{"compound": "In (101)/X1 oxyorthosilicate-structured La₂SiO₅ (1̄01) stack", "method": "r2SCAN+rVV10", "remark": "this method failed a lab check: a work of adhesion's change between two substrates", "interface separation energy [J m-2]": 0.54, "work of adhesion W_ad (at most 2γ_metal) [J m-2]": 0.54, "θ_c [degrees]": 87}
{"compound": "LaMg₃ (100) on an AuSn (0001) substrate", "method": "r2SCAN+rVV10", "work of separation per unit area [J m-2]": 2.86, "shortest interatomic distance across the interface [Å]": 2.62, "Φ(film) − Φ(substrate) [eV]": -1.58}
{"compound": "Nb₂O₅ (100) on a SnO₂ (101) substrate", "method": "r2SCAN+rVV10", "work of separation per unit area [J m-2]": 3.23, "shortest interatomic distance across the interface [Å]": 2.06, "interfacial dipole [eV]": -0.01}
{"compound": "Ag (111) on a Sc₅Ge₃ (0001) substrate", "method": "r2SCAN+rVV10", "work of separation per unit area [J m-2]": 2.27, "shortest interatomic distance across the interface [Å]": 2.62, "Φ(film) − Φ(substrate) [eV]": 1.93}
{"compound": "TiIr₃ (100) on a Mo₂B (001) substrate", "method": "r2SCAN+rVV10", "work of separation per unit area [J m-2]": 6.72, "shortest interatomic distance across the interface [Å]": 2.59, "Φ(film) − Φ(substrate) [eV]": 0.189}
{"compound": "Fm-3m NaCl(110) on C2/c Ta2O5(100), fit 2", "method": "r2SCAN+rVV10", "work of separation per unit area [J m-2]": 0.578, "shortest interatomic distance across the interface [Å]": 2.24, "interfacial dipole [eV]": -0.854}
{"compound": "CuAlTe₂ (110) on a CdSnP₂ (110) substrate", "method": "r2SCAN+rVV10", "work of separation per unit interface area [J m-2]": 1.40, "shortest interatomic distance across the interface [Å]": 2.22, "interfacial dipole [eV]": -0.06}
{"compound": "Sb₂Te (0001) on a hexagonal MoS₂ (0001) substrate", "method": "r2SCAN+rVV10", "remark": "this method failed a lab check: work of separation", "work of separation per unit area [J m-2]": 0.284}
{"compound": "MoP (101̄1) on a CuAl (112̄) substrate", "method": "r2SCAN+rVV10", "work of separation per unit area [J m-2]": 3.15, "shortest interatomic distance across the interface [Å]": 2.30, "Φ(film) − Φ(substrate) [eV]": 0.237}
{"compound": "Bi₂GeO₅ (110) on a CaZrO₃ (100) substrate", "method": "r2SCAN+rVV10", "work of separation per unit area [J m-2]": 1.61, "shortest interatomic distance across the interface [Å]": 2.07, "interfacial dipole [eV]": -0.65}
{"compound": "Ru (101̄0) on a HoS (100) substrate", "method": "r2SCAN+rVV10", "work of separation per unit area [J m-2]": 2.63, "shortest interatomic distance across the interface [Å]": 2.54, "Φ(film) − Φ(substrate) [eV]": 2.39}
{"compound": "InAs (100) on a ThOS (001) substrate", "method": "r2SCAN+rVV10", "work of separation per unit area [J m-2]": 0.32, "shortest interatomic distance across the interface [Å]": 2.83, "interfacial dipole [eV]": -0.14}